DFT results

Task: estimate the HSEsol result for trigonal Li2UN2 (P-3m1) (remark: doubtful).
Answer: theoretical Eg 1.16 eV

Q: What does r2SCAN+rVV10 give for monoclinic La4BiPS2 (P2/m) (remark: metallic, and in good metals electrons carry most of the heat)?
A: The bulk-to-shear modulus ratio is 1.78, the speed of sound (longitudinal) is 4.53 km/s, the transverse speed of sound is 2.57 km/s, the vm is 2.85 km/s, the Debye temperature θD is 278 K and the minimal lattice thermal conductivity (k_min) is 0.58 W/m·K.

Experiment gives Cu2FeSiS4 (orthorhombic, Pmn21) a density of 3.85 g/cm³ (calculated from X-ray cell).
Q: What does r2SCAN give for Cu2FeSiS4 (I-42m) (remark: not the ground state)?
A: The crystal density is 3.948 g cm⁻³, the average nearest-neighbour interatomic distance is 2.209 Å, the lattice constant a is 5.264 Å, the unit cell dimension c is 10.30 Å and the average of the 4 shortest interatomic distances from the Fe site is 2.340 Å.

Q: What does PBEsol give for rhombohedral Zn3Al5 (R-3m)?
A: The theoretical Eg is 0.00 eV.

Q: What does r2SCAN give for LiRhS4 (P21/c) (at 600 K)?
A: The κph ∥ a is 6.3 W/m·K, the κph ∥ b is 7.0 W/m·K and the κ_lat (c axis) is 7.3 W/m·K.

Task: estimate the PBEsol+SOC result for tetragonal MoMnNi2 (I4/mmm).
Answer: theoretical Eg 0.00 eV

Q: What does r2SCAN give for orthorhombic CuCrSnS4 (Imma)?
A: The bandgap pressure coefficient αP is 12.5 meV/GPa, the theoretical bandgap volume deformation potential αV is -1.10 eV, the theoretical rate of change of the minimum vertical gap with the natural logarithm of volume is -1.10 eV, the logarithmic volume derivative of the magnetic moment is 0.44 and the bulk modulus B is 87.9 GPa.

Q: What does HSE06 give for monoclinic Bi2MgCoO6 (P2_1/c)?
A: The largest unsigned sphere-projected magnetic moment among oxygen sites is 0.16 μB and the largest unsigned sphere-projected magnetic moment among cobalt sites is 0.10 μB.